Simulation summary

- Al5Ga2As5Sb2 (space group R3m, #160): PBEsol cell volume (hexagonal axes, 42 atoms) 1025 Å³
- TaTiO4 (space group P-421m, #113): HSE06 cell volume (12 atoms) 135.8 Å³, volume per atom 11.32 Å³
- MoWTaP3 (space group Amm2, #38): PET-MAD-S 1.6 (machine-learned potential) cell volume 178.6 Å³, number of formula units Z 2
- InAg2AsTe4 (space group I-4, #82): r2SCAN cell volume (16 atoms) 543.2 Å³
- beta-germanium nitride: PET-MAD-S 1.6+D3(BJ) (machine-learned potential) cell volume (Z = 2) 171.1 Å³
- NbZrSi2 (space group Immm, #71): PET-MAD-S 1.6 (machine-learned potential) cell volume 135.8 Å³, number of atoms in the cell 8
- AgAl3As2Se2 (space group P-4m2): r2SCAN cell volume (Z = 1) 190.3 Å³
- ZnCa2Te3 (space group P6322, #182): PET-OMat-S (machine-learned potential) cell volume (Z = 2) 366.5 Å³, volume per atom 30.54 Å³